{"compound": "IrSeSO8", "space_group": "Cm, #8", "method": "rev-vdW-DF2", "R(589 nm) [%]": 15.05, "n at 589 nm": 2.149, "absorption index k at 589 nm": 0.449, "n at 193 nm": 1.870, "absorption index k at 193 nm": 0.953}
{"compound": "ordered Sc0.25Ga0.25In0.25Al0.25N", "space_group": "P1, #1", "system": "2 + 2 superlattice", "method": "DD-r²SCANH", "R(589 nm) [%]": 15.60, "n at 589 nm": 2.305, "absorption index k at 589 nm": 0.000, "n at 193 nm": 2.998, "absorption index k at 193 nm": 1.260}
{"compound": "MnFe4Pd2Ni", "space_group": "P4/mmm", "system": "+1.2% uniaxial strain along [100]", "method": "DFT-PBEsol", "R(589 nm) [%]": 63.92, "n at 589 nm": 2.989, "absorption index k at 589 nm": 4.151, "n at 193 nm": 1.056, "absorption index k at 193 nm": 1.905}